{"compound": "HfZr4C4", "space_group": "P-1", "method": "r²SCAN", "volume of the unit cell [Å³]": 260.1, "number of formula units Z": 2, "volume per atom [Å³]": 14.45}
{"compound": "MgNb2O6", "space_group": "Pbcn", "method": "HSEsol", "cell volume [Å³]": 397.8, "number of formula units Z": 4}
{"compound": "Zn3Cd2HgTe6", "space_group": "Cm", "method": "PET-OMat-S+D3(BJ) (machine-learned potential)", "volume of the conventional unit cell [Å³]": 753.7, "number of atoms in the cell": 24}
{"compound": "SrMgF4", "space_group": "Cmc2_1", "method": "r²SCAN", "unit cell volume [Å³]": 318.5, "number of atoms in the cell": 24}
{"compound": "Tl2CdSnSe4", "space_group": "I-42m", "method": "HSE06+D3", "cell volume V [Å³]": 425.1, "number of formula units Z": 2, "volume per atom [Å³]": 26.57}
{"compound": "CaCuO2", "space_group": "Cmmm", "method": "r²SCAN", "unit cell volume [Å³]": 186.9, "number of atoms in the cell": 16}
{"compound": "Mn3NiN", "space_group": "Pm-3m", "method": "GGA-PBEsol", "unit-cell volume [Å³]": 51.86, "number of formula units Z": 1}
{"compound": "ordered Sc0.5Ga0.125Al0.375N", "space_group": "Pm", "method": "PET-OMAD-S (machine-learned potential)", "volume of the unit cell (16 atoms) [Å³]": 159.4, "volume per atom [Å³]": 9.961}
{"compound": "Ca3STe2", "space_group": "P-3m1", "method": "PET-OMAD-S (machine-learned potential)", "volume of the unit cell [Å³]": 167.6, "number of atoms in the cell": 6}
{"compound": "MgBeSnPbAs4", "space_group": "P1", "method": "GGA-PBEsol", "unit cell volume [Å³]": 605.3, "number of formula units Z": 3}
{"compound": "Rh2Sn3Pb", "space_group": "Fmm2", "method": "r2SCAN-L", "conventional cell volume [Å³]": 497.5, "number of atoms in the cell": 24}
{"compound": "ordered PbS0.5Se0.5", "space_group": "P4/nmm", "method": "r²SCAN", "unit cell volume (8 atoms) [Å³]": 224.9}